1. PuGe3 (plutonium germanide) (Pm-3m): PBEsol+D3(BJ) (remark: not the ground state) net magnetic moment 4.83 μB/formula unit
2. double perovskite GdO6RuSr2: r2SCAN net magnetic moment 0.00 μB/formula unit
3. Cs-Cd-Tl compound Cs5Cd3Tl10 (Amm2): r2SCAN+rVV10 net magnetic moment 0.00 μB/formula unit
4. L10 NiFe (P4/mmm): LDA net magnetic moment 2.94 μB/formula unit